First-principles data

At the vdW-DF3-opt1 level, Y2Ag (I4/mcm) shows a unit cell volume of 317.2 Å³ and a number of atoms in the cell of 12.

According to MACE-MPA-0 (machine-learned potential), ScBiFe2O6 (C2/m) has a unit cell volume of 242.0 Å³ and a number of formula units Z of 2.

At the r²SCANh level, Nd2TiO2Se3 (C222_1, No. 20) shows a unit cell volume (32 atoms) of 678.4 Å³.

At the SevenNet-l3i5 (machine-learned potential) level, TaVN2 (Pmm2) shows a unit-cell volume (4 atoms) of 39.96 Å³ and a volume per atom of 9.990 Å³.

At the r²SCAN level, potassium dysprosium oxide (KDyO2) (R-3m, No. 166) shows a unit cell volume (hexagonal axes, 12 atoms) of 191.9 Å³.

At the r²SCAN+rVV10 level, Zn2SiS4 (I-4, No. 82) shows a cell volume V of 275.4 Å³ and a number of atoms in the cell of 14.

At the r²SCAN level, MgTa4Se8 (P63/mmc) shows a conventional cell volume (Z = 2) of 564.7 Å³.

According to PET-OMat-S (machine-learned potential), Zn2SSe (R3m) has a cell volume (hexagonal axes) of 262.6 Å³, a number of formula units Z of 3 and a volume per atom of 21.88 Å³.